Task: estimate the r²SCAN result for PdPt2P in #63.
Answer: convex hull distance ΔE_hull 34 meV atom⁻¹, E_coh per atom 5.11 eV atom⁻¹, total density of states (TDOS) at EF 0.30 per eV per atom, unenhanced Sommerfeld coefficient γ 2.88 mJ/(mol K²), crystallographic density Dx 14.53 g/cc and formation energy with SOC -0.370 eV atom⁻¹

Q: What does r²SCAN give for CaY3Mg4 in #123?
A: The convex hull distance ΔE_hull is 12 meV atom⁻¹, the E_coh per atom is 2.76 eV atom⁻¹, the total density of states (TDOS) at EF is 0.74 per eV per atom, the unenhanced Sommerfeld coefficient γ is 13.92 mJ/(mol K²) and the crystallographic density Dx is 2.94 g/cc.

Q: What does r²SCAN give for YZr5P6 in C2/m?
A: The convex hull distance ΔE_hull is 45 meV atom⁻¹, the E_coh per atom is 5.97 eV atom⁻¹, the total density of states (TDOS) at EF is 0.40 per eV per atom, the unenhanced Sommerfeld coefficient γ is 11.3 mJ/(mol K²) and the crystallographic density Dx is 5.29 g/cc.

Task: estimate the r²SCAN result for Ce2NiN2 in #139.
Answer: convex hull distance ΔE_hull 0.0 meV atom⁻¹, E_coh per atom 5.79 eV atom⁻¹, total density of states (TDOS) at EF 0.64 per eV per atom, unenhanced Sommerfeld coefficient γ 7.55 mJ/(mol K²) and crystallographic density Dx 7.93 g/cc

Task: estimate the r²SCAN result for LaNi2P4 in #139.
Answer: convex hull distance ΔE_hull 45 meV atom⁻¹, E_coh per atom 4.65 eV atom⁻¹, total density of states (TDOS) at EF 0.24 per eV per atom, unenhanced Sommerfeld coefficient γ 4.06 mJ/(mol K²) and crystallographic density Dx 5.42 g/cc

Q: What does r²SCAN give for TiTa6W2 in #12?
A: The convex hull distance ΔE_hull is 30 meV atom⁻¹, the E_coh per atom is 7.62 eV atom⁻¹, the total density of states (TDOS) at EF is 0.98 per eV per atom, the unenhanced Sommerfeld coefficient γ is 20.88 mJ/(mol K²), the crystallographic density Dx is 15.91 g/cc and the formation energy with SOC is -0.024 eV atom⁻¹.

Q: What does r²SCAN give for Ac3Au2 in #62?
A: The convex hull distance ΔE_hull is 48 meV atom⁻¹, the E_coh per atom is 4.17 eV atom⁻¹, the total density of states (TDOS) at EF is 0.86 per eV per atom, the unenhanced Sommerfeld coefficient γ is 10.15 mJ/(mol K²), the crystallographic density Dx is 10.35 g/cc and the formation energy with SOC is -0.704 eV atom⁻¹.

Task: estimate the r²SCAN result for W3Rh2Ir3 in #71.
Answer: convex hull distance ΔE_hull 58 meV atom⁻¹, E_coh per atom 7.27 eV atom⁻¹, total density of states (TDOS) at EF 0.55 per eV per atom, unenhanced Sommerfeld coefficient γ 10.40 mJ/(mol K²), crystallographic density Dx 18.98 g/cc and formation energy with SOC -0.246 eV atom⁻¹

Q: What does r²SCAN give for CaLaNi2Si4 in #38?
A: The convex hull distance ΔE_hull is 9 meV atom⁻¹, the E_coh per atom is 4.96 eV atom⁻¹, the total density of states (TDOS) at EF is 0.39 per eV per atom, the unenhanced Sommerfeld coefficient γ is 7.36 mJ/(mol K²) and the crystallographic density Dx is 4.88 g/cc.

Q: What does r²SCAN give for Ti3Ni2Cu3 in #189?
A: The convex hull distance ΔE_hull is 60 meV atom⁻¹, the E_coh per atom is 4.59 eV atom⁻¹, the total density of states (TDOS) at EF is 0.52 per eV per atom, the unenhanced Sommerfeld coefficient γ is 9.84 mJ/(mol K²) and the crystallographic density Dx is 6.97 g/cc.

Q: What does r²SCAN give for CaNbRu in #129?
A: The convex hull distance ΔE_hull is 104 meV atom⁻¹, the E_coh per atom is 5.04 eV atom⁻¹, the total density of states (TDOS) at EF is 0.80 per eV per atom, the unenhanced Sommerfeld coefficient γ is 5.67 mJ/(mol K²) and the crystallographic density Dx is 5.60 g/cc.

Q: What does r²SCAN give for Cs2EuV4O12 in #123?
A: The convex hull distance ΔE_hull is 14 meV atom⁻¹, the E_coh per atom is 5.67 eV atom⁻¹, the total density of states (TDOS) at EF is 0.42 per eV per atom, the unenhanced Sommerfeld coefficient γ is 18.8 mJ/(mol K²) and the crystallographic density Dx is 3.96 g/cc.

Task: estimate the r²SCAN result for YHf2P3 in Immm.
Answer: convex hull distance ΔE_hull 60 meV atom⁻¹, E_coh per atom 6.02 eV atom⁻¹, total density of states (TDOS) at EF 0.32 per eV per atom, unenhanced Sommerfeld coefficient γ 4.50 mJ/(mol K²), crystallographic density Dx 7.75 g/cc and formation energy with SOC -1.518 eV atom⁻¹

Q: What does r²SCAN give for NbRu4Al3 in #47?
A: The convex hull distance ΔE_hull is 41 meV atom⁻¹, the E_coh per atom is 6.00 eV atom⁻¹, the total density of states (TDOS) at EF is 0.50 per eV per atom, the unenhanced Sommerfeld coefficient γ is 9.36 mJ/(mol K²) and the crystallographic density Dx is 8.61 g/cc.

Task: estimate the r²SCAN result for SrPtAu in Imma.
Answer: convex hull distance ΔE_hull 68 meV atom⁻¹, E_coh per atom 4.43 eV atom⁻¹, total density of states (TDOS) at EF 0.24 per eV per atom, unenhanced Sommerfeld coefficient γ 1.74 mJ/(mol K²), crystallographic density Dx 12.57 g/cc and formation energy with SOC -0.788 eV atom⁻¹

Q: What does r²SCAN give for FrLiAm2O4 in Cmcm?
A: The convex hull distance ΔE_hull is 0.0 meV atom⁻¹, the total density of states (TDOS) at EF is 0.23 per eV per atom, the unenhanced Sommerfeld coefficient γ is 4.32 mJ/(mol K²), the crystallographic density Dx is 9.70 g/cc and the formation energy with SOC is -2.642 eV atom⁻¹.